According to r²SCAN, Cs2UTe3O12 [R-3m] has a states at the Fermi level per eV per atom of its element (U 6d) of 0.038, a states at the Fermi level per eV per atom of its element (U 5f) of 0.32, a states at the Fermi level per eV per atom of its element (Te 5s) of 0.15, a states at the Fermi level per eV per atom of its element (Te 5p) of 0.015 and a states at the Fermi level per eV per atom of its element (O 2p) of 0.045.
According to PBEsol, AsF₅Mg [Immm, No. 71] has a formation energy of -2.56 eV per atom.
According to r2SCAN with spin–orbit coupling, CoCuMnSe₃ [P2₁/m, No. 11] has an orbital moments (spins along b, Cu) of 0.003 μB and an orbital moments (spins along b, Co) of 0.100 μB.
According to r²SCAN, Ca6MgAl [I4/mmm] has a shear modulus of 14.8 GPa, a Young's modulus of 36.5 GPa, a Poisson ratio of 0.24, a density of 1.71 g/cm³, a hydrostatic bulk modulus of 23.0 GPa and a universal anisotropy index of 1.6.